Simulation summary

r²SCAN gives N-site F in melt-quenched amorphous Si4N2O5 (site-to-site average) (remark: the same calculation in HSE06 failed its lab check in oxides; a learned potential made the glass) a (2+/+) level relative to the valence band maximum of 1.36 eV, a (+/0) level relative to the valence band maximum of 0.37 eV, a (0/-) level relative to the valence band maximum of 3.79 eV and a (2+/0) level relative to the valence band maximum of 0.87 eV.

r2SCAN with HSE06 band edges gives interstitial N in Ca4(CN2)N2 in Pnma a (-/3-) level relative to the valence band maximum of 2.09 eV and a (-/3-) level's depth below the conduction band minimum of 0.70 eV.

DD-RSH-CAM predicts that Nb-site W in fergusonite NbLuO4 in C2/c has a (+/0) level relative to the valence band maximum of 4.24 eV, a (+/0) level's depth below the conduction band minimum of 2.06 eV, a (0/-) level relative to the valence band maximum of 5.17 eV and a (0/-) level's depth below the conduction band minimum of 1.13 eV.

DD-RSH-CAM gives a Se-site vacancy in MgY2Se4 spinel (remark: further charges may be stable) a (2+/+) level relative to the valence band maximum of 2.32 eV, a (2+/+) level's depth below the conduction band minimum of 0.34 eV, a (+/0) level relative to the valence band maximum of 2.50 eV and a (+/0) level's depth below the conduction band minimum of 0.16 eV.

r2SCAN with HSE06 band edges predicts that an interstitial H atom in InCa3P3 in Pnma has a (+/-) level relative to the valence band maximum of 1.12 eV and a (+/-) level's depth below the conduction band minimum of 0.56 eV.

r2SCAN+rVV10 with HSE06 band edges predicts that S-site O in Ta2Sb2S7 in Imm2 (4d site at (0, 0.11, 0.85)) has a (+/0) level relative to the valence band maximum of 0.01 eV and a (+/0) level's depth below the conduction band minimum of 0.64 eV.

r2SCAN with HSE06 band edges gives interstitial H in MgZn2S3 in Imm2 a (+/-) level relative to the valence band maximum of 2.12 eV and a (+/-) level's depth below the conduction band minimum of 1.58 eV.

HSE06 gives interstitial N in Al7BN8 in Cm a (3+/2+) level relative to the valence band maximum of 0.59 eV, a (3+/2+) level's depth below the conduction band minimum of 4.46 eV, a (0/-) level relative to the valence band maximum of 2.55 eV, a (0/-) level's depth below the conduction band minimum of 2.51 eV, a (-/3-) level relative to the valence band maximum of 3.53 eV and a (-/3-) level's depth below the conduction band minimum of 1.53 eV.

r2SCAN with HSE06 band edges gives interstitial Ta in TaMg2N3 in C2/m (remark: further charges may be stable) a (2+/+) level relative to the valence band maximum of 2.12 eV, a (2+/+) level's depth below the conduction band minimum of 0.01 eV, a (+/0) level relative to the valence band maximum of 2.13 eV and a (+/0) level's depth below the conduction band minimum of 0.00 eV.

r2SCAN with HSE06 band edges predicts that interstitial H in BaMgF4 in Cmc21 has a (+/-) level relative to the valence band maximum of 6.44 eV and a (+/-) level's depth below the conduction band minimum of 2.87 eV.

HSE06 gives O-site F in BaSnP2O8 in C2/m (Wyckoff position 4i (0.31, 0, 0.88)) a (+/-) level relative to the valence band maximum of 4.44 eV and a (+/-) level's depth below the conduction band minimum of 1.50 eV.

r2SCAN+rVV10 with HSE06 band edges predicts that F on Se's site in orthorhombic Sb2Se3 in Pnma (site 4c at 0.24 0.25 0.23) (remark: The perfect crystal gains by a distortion that a defect or a carrier set off in another calculation, so it is probably unstable at 0 K, and these numbers are for the undistorted form) has a (+/-) level relative to the valence band maximum of 0.55 eV and a (+/-) level's depth below the conduction band minimum of 0.33 eV.

HSE06 gives N-site C in Ga2MgSiN4 in I-42m a (2+/+) level relative to the valence band maximum of 0.23 eV, a (2+/+) level's depth below the conduction band minimum of 3.96 eV, a (+/0) level relative to the valence band maximum of 0.58 eV, a (+/0) level's depth below the conduction band minimum of 3.62 eV, a (0/-) level relative to the valence band maximum of 1.95 eV and a (0/-) level's depth below the conduction band minimum of 2.24 eV.

HSE06 predicts that interstitial H in Zn8Se7S in F-43m has a (+/-) level relative to the valence band maximum of 1.83 eV and a (+/-) level's depth below the conduction band minimum of 0.63 eV.

HSE06 predicts that Ga on In's site next to Zn on In's site in bixbyite In2O3 in Ia-3 (remark: the host may rearrange around Ga_In–Zn_In(+1)) has a (+/0) level relative to the valence band maximum of 0.52 eV and a (+/0) level's depth below the conduction band minimum of 2.09 eV.

r2SCAN+rVV10 with HSE06 band edges predicts that an Al-site vacancy in AlGa2Sb3 in I-4m2 has a (2-/3-) level relative to the valence band maximum of 0.69 eV and a (2-/3-) level's depth below the conduction band minimum of 0.49 eV.